{"compound": "SnSc4Te7", "space_group": "P-3m1", "method": "hybrid DFT (HSE06)", "remark": "doubtful: it includes the strain energy of another functional's geometry", "energy of formation [eV per atom]": -1.19}
{"compound": "TaMo₁₀", "space_group": "C2/m", "method": "DFT-PBEsol", "energy of formation [eV per atom]": -0.05}
{"compound": "Pb₃SeTe₂", "space_group": "C2/c", "method": "hybrid DFT (HSE06)", "remark": "doubtful: it includes the strain energy of another functional's geometry", "energy of formation [eV per atom]": -0.50}
{"compound": "CrHfO₅", "space_group": "Pnnm", "method": "r²SCAN+rVV10", "energy of formation [eV per atom]": -2.60}